Calculated properties

compound	symmetry	method	refractive index at 589 nm (along a)	refractive index at 589 nm (along b)	refractive index at 589 nm (along c)
La3InTe6	Cmc21	r²SCAN+rVV10 shifted to the HSE06 gap	3.60	3.36	3.60